DFT results

1. tetragonal Cs2BaPu2O7 [I4/mmm]: DFT-HSE06 theoretical minimum direct band gap 2.92 eV